Simulation summary

Within PBE, B₆IrTa₃ in Amm2 is found to have a density of 13.43 g/cm³, a cohesive energy of 7.50 eV/atom and a states at Fermi level of 0.24 per eV per atom.